r2SCAN+rVV10 predicts that Ni2Pd2In5Bi (P3m1) has a unit cell volume of 193.6 Å³ and a number of formula units Z of 1.
DFT-r2SCAN predicts that NaLi2SrH6 (Fm-3m) has a unit cell volume (Z = 4) of 414.4 Å³.
DFT-r2SCAN gives LaSbO4 (C2/c) a unit cell volume (24 atoms) of 335.3 Å³.
MS1 predicts that Na2HfSO6 (R-3) has a unit cell volume (hexagonal axes) of 300.1 Å³ and a number of formula units Z of 3.
DFT-PBEsol predicts that BaCr2Sb2S (P4/mmm) has a unit cell volume (6 atoms) of 140.3 Å³ and a volume per atom of 23.38 Å³.
DFT-PBEsol predicts that Zn6SSeTe4 (Cm) has a unit cell volume (24 atoms) of 625.9 Å³ and a volume per atom of 26.08 Å³.
vdW-DF-C09 gives CdPbTeSe (P-6m2) a unit cell volume (Z = 2) of 300.0 Å³.
DFT-r2SCAN gives TlAsO2 (Cc) a unit cell volume of 312.0 Å³, a number of formula units Z of 4 and a volume per atom of 19.50 Å³.
DFT-r2SCAN predicts that rutile VO2 (P42/mnm) has a unit cell volume (Z = 2) of 58.32 Å³.
DFT-r2SCAN predicts that BaPdAl (P2_13) has a unit cell volume of 333.1 Å³ and a number of atoms in the cell of 12.
WC gives Ti2Cu2GeSiSb2 (P-4m2) a unit cell volume of 133.6 Å³ and a number of formula units Z of 1.
DFT-r2SCAN gives W6B3C (Amm2) a unit cell volume of 228.6 Å³, a number of atoms in the cell of 20 and a volume per atom of 11.43 Å³.
CHGNet 0.3.0 (machine-learned potential) predicts that Te2GeO6 (P2_1/c) has a unit cell volume of 282.9 Å³ and a number of formula units Z of 2.
MACE-MPA-0 (machine-learned potential) gives Ba2Zn3 (Immm) a unit cell volume of 305.5 Å³ and a number of atoms in the cell of 10.
DFT-r2SCAN predicts that Sr2Mn3FeAs4 (Cm) has a unit cell volume (20 atoms) of 453.4 Å³.
EAM (force field) predicts that Ti3Mo5 (Pbam) has a unit cell volume of 264.5 Å³ and a number of formula units Z of 2.